First-principles data

r²SCAN run on terbium yttrium nitride Tb5YN4 (P-3m1) finished: cell volume V = 186.4 Å³, number of atoms in the cell = 10
r²SCAN run on ScB2C (Pmma) finished: unit cell volume (8 atoms) = 78.17 Å³
PET-MAD-S 1.6+D3(BJ) (machine-learned potential) run on BaAuTeF (P4/nmm) finished: unit cell volume (Z = 2) = 190.3 Å³
r²SCAN run on strontium rhodium antimonide Sr5Rh2Sb (I4/mcm) finished: cell volume = 1015 Å³, number of formula units Z = 4, volume per atom = 31.72 Å³
r²SCAN+SOC run on InSnIBr2 (C2/m) finished: unit-cell volume = 783.7 Å³, number of atoms in the cell = 20
r²SCAN run on Hg5SSe4 (R3m) finished: cell volume V (hexagonal axes) = 864.9 Å³, number of formula units Z = 3
r²SCAN run on barium copper cobalt selenide BaCu2CoSe4 (Ama2) finished: cell volume (Z = 4) = 785.0 Å³, volume per atom = 24.53 Å³
PBEsol run on gold gallium sulfide AuGaS2 (Cc) finished: cell volume (Z = 4) = 334.0 Å³
PBEsol run on spinel ZnIn2O4 finished: conventional cell volume = 710.3 Å³, number of formula units Z = 8
PET-MAD-S 1.6 (machine-learned potential) run on alpha-quartz SiO2 (P3221) finished: unit cell volume (Z = 3) = 113.8 Å³, volume per atom = 12.65 Å³
HSEsol run on L21 Pd2ZrIn finished: cell volume = 276.6 Å³, number of formula units Z = 4
r²SCAN run on manganese silicide Mn5Si (C2/m) finished: unit cell volume = 164.2 Å³, number of atoms in the cell = 12
PBE+U run on Ca-Gd-Co-Zn compound Ca2GdCo6Zn9 (P6/mmm) finished: unit cell volume (Z = 1) = 284.6 Å³, volume per atom = 15.81 Å³
PBEsol run on nickel platinum fluoride NiPtF6 (R-3) finished: unit-cell volume (hexagonal axes) = 286.0 Å³, number of atoms in the cell = 24, volume per atom = 11.92 Å³
PET-OMat-S+D3(BJ) (machine-learned potential) run on Hf2TiSiO8 (I-4m2) finished: volume of the unit cell = 275.8 Å³, number of formula units Z = 2, volume per atom = 11.49 Å³
r²SCAN run on potassium palladium carbide K2PdC2 (Immm) finished: unit cell volume = 243.9 Å³, number of atoms in the cell = 10
MS-PBEl run on HIrSSe (R3m) finished: cell volume (hexagonal axes, Z = 3) = 233.0 Å³, volume per atom = 19.42 Å³
PBE run on ScZn3Ag4 (Im-3m) finished: unit cell volume (Z = 2) = 277.1 Å³
PBE run on L21 Ni2ScIn finished: unit cell volume = 248.3 Å³, number of atoms in the cell = 16, volume per atom = 15.52 Å³
LDA run on indium copper aluminum oxide InCuAl2O4 (P-6m2) finished: cell volume (Z = 1) = 83.93 Å³
rigid-ion Morse (force field) run on Ge3SiO8 (P2) finished: unit cell volume = 109.5 Å³, number of formula units Z = 1, volume per atom = 9.126 Å³
r²SCAN run on Ni4SnSi3 (R3) finished: unit cell volume (hexagonal axes) = 300.2 Å³, number of formula units Z = 3
PBEsol run on zinc-blende InSb (F-43m) finished: cell volume (8 atoms) = 277.4 Å³, volume per atom = 34.67 Å³
SevenNet-0 (machine-learned potential) run on lithium gallium aluminum oxide Li2GaAlO4 (C2/m) finished: cell volume = 139.9 Å³, number of formula units Z = 2